Calculated properties

DFT (r2SCAN) gives TiTeSe (P2_1/m) a cell volume per atom of 26.7 Å³/atom.
DFT (PBEsol) predicts that α-BeSO4 (+1.2% (001) biaxial strain) has an electron effective mass m* of 0.62 m0.
DFT (r2SCAN) predicts that L12 Pt3Pb (Pm-3m) has an E_form of -0.12 eV/atom.
DFT (r2SCAN) gives Mn2FeCo2 (I4/mmm) a largest site-resolved magnetic moment of 3.37 μB, a spontaneous magnetization of 0.00 T, an absolute spin polarisation at the Fermi level of 0.0 % and an energy by which FM order is favored over the best competing order of -92.1 meV per magnetic atom.
r²SCAN+rVV10 predicts that ZnIn2S4 (Pc) (gap: HSE06, wavelength: 589, thickness: 500) has a calculated Kane energy parameter of the lowest vertical band-to-band transition of 2.56 eV.
DFT (r2SCAN) gives Rb6Po2S (P-3m1) an E_form of -1.11 eV/atom.
DFT-LDA gives AlB2N2P (I-4m2) (-1.2% (001) biaxial strain) a cell volume per atom of 9.0 Å³/atom.
DFT (PBE) gives LiV2F6 (P42/mnm) an E_form of -2.81 eV/atom.
PET-OMAD-S (machine-learned potential) gives xenotime-type ScPO4 an elastic stiffness c44 of 96.16 GPa, a ν (Hill average) of 0.275, a longitudinal acoustic velocity (polycrystalline average) of 8.528 km s⁻¹, a transverse acoustic velocity vT in polycrystalline form of 4.753 km s⁻¹ and a Debye temperature from elastic constants of 720.4 K.
DFT (r2SCAN) gives Mg2Ru2Al (I4/mmm) a volumetric mass density of 5.86 g/cm³, an energy above the convex hull of competing phases of 117 meV/atom, a cohesive energy Ec of 4.16 eV/atom and a DOS(EF) of 0.56 per eV per atom.
r²SCAN+D3(BJ) predicts that a sheet of WSSe (P3m1) (1 layer) has a cleavage energy of 0.46 J m-2.
DFT (PBEsol) predicts that marcasite-type FeSe2 (Pnnm) has a distance from iron to the furthest atom in its first coordination sphere of 2.344 Å.
DFT (r2SCAN) gives Ag5Fe3Al2S10 (Pm) a cell volume per atom of 21.0 Å³/atom.
DFT-LDA gives TiSi2C3 (I-4m2) an elastic stiffness c13 of 145.0 GPa, an elastic stiffness c33 of 336.1 GPa, an elastic stiffness c44 of 66.66 GPa, a ν (Hill average) of 0.322, a longitudinal acoustic velocity (polycrystalline average) of 9.499 km s⁻¹ and a transverse acoustic velocity vT in polycrystalline form of 4.864 km s⁻¹.
derived from G0W0 from r²SCAN gives NaNbTe2 (P-6m2) a calculated G₀W₀ quasiparticle band gap of 0.65 eV.
PET-OMAD-S (machine-learned potential) predicts that HfTaC2 (P4/mmm) has a transverse acoustic velocity vT in polycrystalline form of 3.482 km s⁻¹ and a Debye temperature from elastic constants of 509.3 K.
GFN1-xTB (tight binding) gives Ag5FBr4 (I4/mmm) a calculated Eg of 1.28 eV.
DFT-LDA gives a sheet of GeBi2SeTe3 (two layers, turned 180°, Se over Bi) (remark: doubtful: it includes the strain energy of another functional's geometry) an interlayer binding energy of the bilayer of 0.238 J m-2.
DFT-LDA gives KSnAs (P63mc) an E_form of -0.42 eV/atom.
PET-OMAD-S (machine-learned potential) gives face-centered cubic Hf a longitudinal acoustic velocity (polycrystalline average) of 3.309 km s⁻¹, a transverse acoustic velocity vT in polycrystalline form of 1.479 km s⁻¹ and a Debye temperature from elastic constants of 178.3 K. Measurements on Hf (P63/mmc) find a longitudinal speed of sound of 3671 m/s, or 3.671 km/s and a Debye temperature of 252 K (low-temperature value). Measurements on Hf (hcp, P63/mmc) find a transverse speed of sound of 2000 m/s.
r²SCAN+rVV10 predicts that Li6LaGe2 (P-3m1) has a volumetric mass density of 3.05 g/cm³, an energy above the convex hull of competing phases of 45 meV/atom, a cohesive energy Ec of 2.85 eV/atom and a DOS(EF) of 0.40 per eV per atom.
r²SCAN+rVV10 gives NaNi3O6 (Cm) (remark: the magnetic order is undecided) a largest site-resolved magnetic moment of 0.79 μB, a spontaneous magnetization of 0.00 T and an energy by which FM order is favored over the best competing order of -1 meV per magnetic atom.
r²SCAN+rVV10 gives As3SeCl (P31m) a net spin moment of 0.00 Bohr magnetons per atom.
r²SCAN+rVV10 predicts that CsSbBr6 (R-3m) has a volumetric mass density of 4.36 g/cm³, an energy above the convex hull of competing phases of 36 meV/atom and a cohesive energy Ec of 2.46 eV/atom.